First-principles data

Calculations on amorphous HfO₂–MgO–TiO₂–SiO₂ (60 mol% HfO₂, 23 mol% MgO, 12 mol% TiO₂, 5 mol% SiO₂) with r²SCAN with HSE06's shift (remark: a learned potential made the glass) yield a n (λ = 633 nm) of 2.029.
Calculations on amorphous In90Sn10 oxide with r²SCAN with HSE06's shift (remark: a learned potential made the glass) yield a n (λ = 633 nm) of 2.154.
With r²SCAN with HSE06's shift, we obtain for amorphous ZnO–In₂O₃–Ga₂O₃–Al₂O₃ (61.1 mol% ZnO, 20.8 mol% In₂O₃, 10.4 mol% Ga₂O₃, 7.6 mol% Al₂O₃) (remark: a learned potential made the glass) a n (λ = 633 nm) of 2.000.
With r²SCAN with HSE06's shift, we obtain for amorphous SnO₂–HfO₂–ZnO–In₂O₃ (48.4 mol% SnO₂, 31.6 mol% HfO₂, 14.7 mol% ZnO, 5.3 mol% In₂O₃) (remark: a learned potential made the glass) a n (λ = 633 nm) of 2.055.